DFT results

* Mg₃Hg₄Se₂Te₅ (R3m), under 2 GPa pressure: HSE06 volume change -4.292 %
* osmium digermanide (C2/m): HSE06 + spin-orbit coupling thermopower S (undoped, T = 300 K) 174 uV/K, thermopower S (undoped, T = 600 K) 99 uV/K, thermopower S (undoped, T = 900 K) 74 uV/K
* Ba₂Sc₂O₅ (C2/c): r2SCAN highest infrared-active longitudinal optical mode frequency 780 cm^-1
* Ti₄Ru₃Cu (Pmmm): PET-OMAD-S (machine-learned potential) volume 14 Å3/atom
* Ba₃Ca₃AsP₅ (R3): r2SCAN volume 30 Å3/atom
* Pb2B2S5 (P41212): r²SCAN shifted to the HSE06 gap calculated absorption onset energy minus bandgap 0.25 eV, threshold energy for direct absorption of 10 per micrometer 3.03 eV, direct optical absorption coefficient α at λ = 589 nm 0.00 per μm, η_max of an ideal 0.5 μm thick solar cell (direct transitions only) 9.3 %
* SbB₃O₆ (C2): r²SCAN+rVV10 volume 11 Å3/atom
* CoPt₂O₆ (P-31m), at a temperature of 300 K: r²SCAN+U median mean free path (MFP) of heat-conducting phonons 54 nm, median group velocity v_g of the heat carriers 2.5 km/s, median heat-carrier lifetime 23 ps
* C₂H₆MnO₆ (P2₁/c): r²SCAN+U+rVV10 ratio of bulk to shear moduli (K/G) 2.25, P-wave velocity V_P 4.37 km/s, shear sound velocity 2.31 km/s, average elastic wave velocity v_m 2.58 km/s, Debye temperature θ_D 360 K, minimum lattice contribution to the thermal conductivity 1.1 W/(m·K)
* CsSbTeO₆ (P312): MACE-MPA-0 (machine-learned potential) lowest optical phonon frequency at Γ (imaginary shown as negative) 37.72 cm^-1
* ZrCrP (P4/nmm): r2SCAN R(450 nm) 50 %, R(550 nm) 53 %, R(633 nm) 51 %, R(650 nm) 51 %
* CaAu₅Al₂ (Immm): r2SCAN hyperbolic bandwidth 0.00 eV, average imaginary part of the interband relative permittivity (800–2500 nm) 48